Calculated properties

derived from displacements and Berry phases for the dielectric response (r²SCAN+U) predicts that NdFeO3 (Pnma) has a lowest IR-active phonon frequency of 169 cm⁻¹.
derived from displacements and Berry phases for the dielectric response (r²SCAN+U) gives Ba6SrNi2O9 (I4mm) a lowest IR-active phonon frequency of 31 cm⁻¹.